Task: estimate the r²SCAN+U result for cobaltous oxide [#166] (300 K).
Answer: lattice thermal conductivity (kL) 21 W/m-K, isotope-pure lattice thermal conductivity (LTC) 21 W/m-K, polycrystalline lattice thermal conductivity (100 nm grain size) 14 W/m-K, lattice thermal diffusivity (D_lat) 5.9 mm²/s, constant-volume volumetric heat capacity ρc_v 3.58 MJ/(m³ K) and heat-capacity-weighted anharmonic linewidth-to-frequency ratio in percent 2.5